DFT results

A neutral Mo-on-Ti antisite in Ti2MoAu (space group P4/mmm) (32-atom cell) was studied in HSE06, where its density of states within about 0.4 eV of the Fermi energy equals 0.617 states/eV per atom.
Within r²SCAN+rVV10 shifted to the HSE06 gap, BiSeAt (space group P3m1) is found to have a computed absorption onset relative to the band gap of 0.15 eV, a direct absorption onset at α = 10 μm⁻¹ of 2.02 eV, an absorption coefficient at 589 nm from direct transitions of 13 per μm and a theoretical maximum power conversion efficiency of a 0.5 μm thick solar cell from direct absorption of 22.1 %.
A H monovacancy (V_H) in C₉H₇AgN₂ (space group #4) (crystallographic site 2a located at 0.45, 0.34, 0.78) was studied in r²SCAN+rVV10 with HSE06 band edges, where its ZPL energy for hole capture by the -1 charge state equals 2.87 eV, its relaxation energy for hole capture in charge state -1 equals 0.52 eV, its mean energy of the phonons coupled to hole capture by a centre of charge -1 equals 109 meV, its crossing-point barrier for nonradiative multiphonon hole capture by the center in charge state -1 equals 2.63 eV, its PL peak position for radiative hole capture by the -1 charge state equals 2.35 eV and its FWHM at room temperature of the luminescence from hole capture by a centre of charge -1 equals 0.57 eV.
a Ge₁₋ₓSnₓ (x = 0.125)/Ge heterostructure grown on Ge(001) was studied in HSE06 + spin-orbit coupling, where its computed band gap Eg of Ge equals 0.716 eV.
Ag₃NpCl₇ (space group #8) was studied in r²SCAN+U, where its maximum integrated spin magnetization within an atomic sphere equals 2.90 μB.
Within HSEsol, Ti₁₆Ge₈O₄₇Se (space group #1) is found to have a computed band gap in the presence of spin-orbit coupling of 3.87 eV, a crystal density of 2.62 g cm⁻³ and an E_compound − E_competing phases of 132 meV per atom.
Within r²SCAN shifted to the HSE06 gap, Tl₂SrO₄ (space group #62) is found to have a long-wavelength limit of the optical refractive index n∞ of 2.32, an ε∞ of 5.40, a 589 nm refractive index of 2.60, an optical anisotropy Δn in the long-wavelength limit of 0.041, a birefringence (λ = 589 nm) of 0.101 and a direct absorption onset at α = 1 μm⁻¹ of 1.92 eV.
Within r²SCAN shifted to the HSE06 gap, SrPb₂O₂Se (space group #11) is found to have a refractive index along the b axis at 589 nm of 2.61, a refractive index at 589 nm nearly normal to the bc plane of 2.82 and a refractive index at 9° from [001] at a wavelength of 589 nm of 2.87.
Ti₃InN₂ (space group #194) was studied in TM, where its density of states within about 0.4 eV of the Fermi energy equals 0.520 states/eV per atom.
Within r²SCAN, NiAs-type chromium(II) telluride (space group #194) is found to have a mean interband ε″ (800–2500 nm) of 16.
ScTaV₂O₆ (space group #146) was studied in r²SCAN+U, where its mean atomic volume equals 11.3 Å³/atom.
Within optB88-vdW, SnSeS₄ (space group #10) (at 4 GPa) is found to have a lowest zone-centre optic mode frequency (negative when imaginary) of 78.13 cm-1.